First-principles data

The (301) surface plane of MnIr8 (space group I4/mmm) (outermost layer MnIr8, subsurface MnIr8) was studied in r2SCAN meta-GGA, where its change in distance of the outermost Ir atoms from the slab midplane on relaxation equals -0.05 angstrom and its change in distance of the outermost Mn atoms from the slab midplane on relaxation equals 0.07 angstrom.